Simulation summary

Calculations on Cs2Pu2F7 (Cmmm) with r2SCAN+U yield a site-resolved magnetic moment (Pu) of 4.83 μB.
Calculations on K2CoF6 (Fm-3m) with r2SCAN+U yield a site-resolved magnetic moment (Co) of 0.91 μB.
With r2SCAN+U, we obtain for trigonal KScPuBr<sub>6</sub> (#163) a site-resolved magnetic moment (Sc) of 0.20 μB and a site-resolved magnetic moment (Pu) of 5.39 μB.
Calculations on cubic Ba<sub>2</sub>ScZrO<sub>6</sub> (#225) with r2SCAN meta-GGA yield a site-resolved magnetic moment (O) of 0.17 μB.
With r2SCAN meta-GGA, we obtain for tetragonal Fe<sub>2</sub>Ni<sub>5</sub>Cu (#139) a site-resolved magnetic moment (Fe) of 3.19 μB and a site-resolved magnetic moment (Cu) of 0.06 μB.
Calculations on NaReBr6 (C2/m) with r2SCAN+rVV10 yield a site-resolved magnetic moment (Re) of 1.40 μB.
Calculations on monoclinic CaLa<sub>3</sub>C (#14) with r2SCAN meta-GGA yield a site-resolved magnetic moment (Ca) of 0.04 μB and a site-resolved magnetic moment (C) of -0.05 μB.
With r2SCAN meta-GGA, we obtain for monoclinic AmI<sub>2</sub>·2H<sub>2</sub>O (#15) a site-resolved magnetic moment (Am) of 6.49 μB.
Calculations on monoclinic EuCl<sub>2</sub>F (#15) with r2SCAN meta-GGA yield a site-resolved magnetic moment (Eu) of 5.98 μB and a site-resolved magnetic moment (Cl) of -0.09 μB.
Calculations on monoclinic NiPtSn (#11) with r2SCAN meta-GGA yield a site-resolved magnetic moment (Ni) of 0.06 μB.
With r2SCAN meta-GGA, we obtain for Mn3FeRh2As3 (Amm2) a site-resolved magnetic moment (Fe) of -2.54 μB.
With r2SCAN meta-GGA, we obtain for tetragonal CeCr<sub>2</sub>Si<sub>2</sub>C (#123) a site-resolved magnetic moment (Ce) of 0.34 μB, a site-resolved magnetic moment (Cr) of 1.48 μB, a site-resolved magnetic moment (Si) of -0.07 μB and a site-resolved magnetic moment (C) of -0.21 μB.